CdHg3Te4 [#215] by DFT (PBEsol) => volume of the conventional unit cell (8 atoms) 275.0 Å³
Hf4AlAsN2 [P-6m2] by r2SCAN meta-GGA => cell volume V 123.8 Å³, number of atoms in the cell 8